Simulation summary

When BaCaPI in #160 is calculated with r2SCAN+rVV10 shifted to the HSE06 gap, the calculated absorption onset energy minus bandgap is 0.15 eV, the direct absorption onset at α = 10 μm⁻¹ is 2.63 eV, the direct absorption coefficient at 589 nm is 0.00 per μm and the maximum theoretical PV efficiency for a 0.5-micrometer-thick absorber (direct absorption only) is 15.5 %.
When NaFeGaH6 in #149 is calculated with r2SCAN, the hole effective mass in the ab plane is 20 m_e and the hole effective mass along the c axis is 49 m_e.
We ran r2SCAN on Zr4Pt2In5 in #10 and found that its small-sphere absorption in water over the 400–700 nm range is 13 μm²/μm³ and its small-sphere absorption in water over the 700–1350 nm range is 4.4 μm²/μm³.
When a Mg-for-Ga substitution (Mg_Ga) in GaAl3As4 in #215 is calculated with HSE06, the (0/-) charge transition level above the VBM is 0.07 eV and the (0/-) charge transition level below the CBM is 1.82 eV.